Q: What does PBE+D3(BJ) give for AlGaN2 (P-4m2)?
A: The unit-cell volume is 88.24 Å³ and the number of formula units Z is 2.

Q: What does DFT-r2SCAN give for CdAlSbSe (R3m)?
A: The unit-cell volume (hexagonal axes) is 347.5 Å³ and the number of formula units Z is 3.

Task: estimate the DFT-r2SCAN result for K3Cd2Cl2F5 (I4/mmm).
Answer: unit-cell volume 473.5 Å³, number of atoms in the cell 24 and volume per atom 19.73 Å³

Q: What does PET-MAD-S 1.6 (machine-learned potential) give for KF2H (R-3m)?
A: The unit-cell volume (hexagonal axes, Z = 3) is 203.4 Å³.

Q: What does r²SCAN+rVV10 give for Sn3O4 (C2/m)?
A: The unit-cell volume (Z = 2) is 226.1 Å³.

Task: estimate the r²SCAN+rVV10 result for Zn5Si28P4 (P2/m).
Answer: unit-cell volume 777.0 Å³ and number of formula units Z 1

Q: What does PET-OMat-S+D3(BJ) (machine-learned potential) give for GeSe2 (C2/c)?
A: The unit-cell volume (12 atoms) is 339.7 Å³ and the volume per atom is 28.31 Å³.

Q: What does DFT-PBEsol give for PtPdCuGa (P4mm)?
A: The unit-cell volume is 54.65 Å³ and the number of formula units Z is 1.

Task: estimate the r²SCAN+D4 result for GaIrTe4 (P2/m).
Answer: unit-cell volume (6 atoms) 152.0 Å³

Task: estimate the r²SCAN+U result for Fe3O2F4 (Amm2).
Answer: unit-cell volume (36 atoms) 409.3 Å³

Q: What does DFT-r2SCAN give for CeY2Nb3O12 (C2/c)?
A: The unit-cell volume is 917.3 Å³ and the number of formula units Z is 4.

Task: estimate the PET-OMat-S (machine-learned potential) result for SrCdAlSi2 (P3m1).
Answer: unit-cell volume (5 atoms) 122.3 Å³

Q: What does DFT-r2SCAN give for Dy3Os (Pnma)?
A: The unit-cell volume is 419.4 Å³, the number of atoms in the cell is 16 and the volume per atom is 26.21 Å³.

Task: estimate the PET-OMat-S (machine-learned potential) result for FeZn2Al6 (P-62m).
Answer: unit-cell volume (Z = 1) 136.2 Å³

Q: What does vdW-DF3-opt2 give for alpha-K2Hg3Sn2S8?
A: The unit-cell volume (60 atoms) is 1634 Å³.

Q: What does DFT-r2SCAN give for GaVO4 (P2/c)?
A: The unit-cell volume is 116.0 Å³, the number of atoms in the cell is 12 and the volume per atom is 9.668 Å³.